| Compound | Symmetry | Case | Theory | Remark | Result |
|---|---|---|---|---|---|
| Sc2PtAl3 | R-3m, rhombohedral | - | r2SCAN | - | Re εr at 633 nm wavelength -6.5; imaginary part of the dielectric constant at a wavelength of 633 nm 18 |
| Ca8P5Br | I-4 | - | r2SCAN | - | mean atoms-in-molecules (AIM) basin volume for Ca 14.4 Å3; mean atoms-in-molecules (AIM) basin volume for P 37.9 Å3; mean atoms-in-molecules (AIM) basin volume for Br 34.6 Å3 |
| Cd4ZnO5 | R3m | holes | r2SCAN + SOC | The undoped crystal's own electrons and holes change the coefficient by 10 μV/K or more up to 10¹⁹ per cm³ at 300 K, up to 10²⁰ at 600 K and up to 10²⁰ at 900 K, and the second set's often at heavier doping and lower temperature too. Those values, of which some even have their sign reversed, hang on the gap, and on giving electrons and holes the same relaxation time. r2SCAN usually makes a gap too narrow | peak τ-scaled power factor σS²/τ at 300 K 7.8 ×10¹⁰ W/(m K² s); peak τ-scaled power factor σS²/τ at 600 K 25 ×10¹⁰ W/(m K² s); peak τ-scaled power factor σS²/τ at 900 K 40 ×10¹⁰ W/(m K² s) |
| TlAlS2 | C2/c | - | r2SCAN+rVV10 | - | nearest-neighbour Al–S distance 2.25 angstrom; nearest-neighbour Tl–S distance 3.26 angstrom |
| Zr8N7 | C2/m, monoclinic | - | r2SCAN | - | Zr 4d contribution to N(EF) in states per eV per Zr atom 0.46; N 2p contribution to N(EF) in states per eV per N atom 0.089 |
| Na6ZnBr6Cl2 | Fm-3m | - | r2SCAN+rVV10 | - | electron effective mass m* 0.46 m_e |
| α-zinc pyrovanadate | - | zinc-on-vanadium antisite (Zn(V)) | r2SCAN with HSE06 band edges | further charges may be stable | number of unpaired electrons in the +2 charge state 1; number of unpaired electrons in the +1 charge state 0.00; number of unpaired electrons in the 0 charge state 1; number of unpaired electrons in the -2 charge state 1; number of unpaired electrons in the -3 charge state 0.00 |
| BaSm2O4 | Pnma, orthorhombic | - | r2SCAN | - | bulk modulus B0 113 GPa |